{"formula": "BiSnTi", "sg": "Fddd", "xc": "r²SCAN", "DOS at EF with SOC [per eV per atom]": 0.55}
{"formula": "Bi₃Sb₂Sc₆Te", "sg": "C2/m", "xc": "r2SCAN+rVV10", "DOS at EF with SOC [per eV per atom]": 0.27}
{"formula": "InNiPtZr", "sg": "F-43m", "xc": "r²SCAN", "DOS at EF with SOC [per eV per atom]": 0.67}
{"formula": "NiPdTe", "sg": "Pnma", "xc": "r²SCAN", "DOS at EF with SOC [per eV per atom]": 0.49}
{"formula": "Au₃InMg", "sg": "Cm", "xc": "r²SCAN", "DOS at EF with SOC [per eV per atom]": 0.23}
{"formula": "Ru₆Ta₅Ti", "sg": "Immm", "xc": "r²SCAN", "DOS at EF with SOC [per eV per atom]": 0.76, "E_coh with spin-orbit coupling [eV per atom]": 7.04}
{"formula": "CrGa₂Ir₄Mg", "sg": "P4/mmm", "xc": "r²SCAN", "DOS at EF with SOC [per eV per atom]": 0.21}
{"formula": "SrRhSn", "sg": "P4/nmm", "xc": "r²SCAN", "DOS at EF with SOC [per eV per atom]": 0.72}
{"formula": "CuPtRuSi", "sg": "F-43m", "xc": "r²SCAN", "DOS at EF with SOC [per eV per atom]": 0.33, "E_coh with spin-orbit coupling [eV per atom]": 5.31}
{"formula": "Pu₃Te₈Tl₃U", "sg": "R-3m", "xc": "r2SCAN+rVV10", "DOS at EF with SOC [per eV per atom]": 0.23}
{"formula": "MnIrTe4", "sg": "P2/m", "xc": "r2SCAN+rVV10", "DOS at EF with SOC [per eV per atom]": 0.34}
{"formula": "Ca₂NiRhSb₂", "sg": "Ibam", "xc": "r²SCAN", "DOS at EF with SOC [per eV per atom]": 0.57}
{"formula": "AsNi₅Te₂", "sg": "I4/mmm", "xc": "r2SCAN+rVV10", "DOS at EF with SOC [per eV per atom]": 0.65}
{"formula": "HfLa₃Se₆", "sg": "Pnnm", "xc": "r2SCAN+rVV10", "DOS at EF with SOC [per eV per atom]": 0.22}
{"formula": "Hf₄In₃Nb", "sg": "P4/mmm", "xc": "r²SCAN", "DOS at EF with SOC [per eV per atom]": 0.58}
{"formula": "B2 DySb", "xc": "r2SCAN+rVV10", "DOS at EF with SOC [per eV per atom]": 0.41}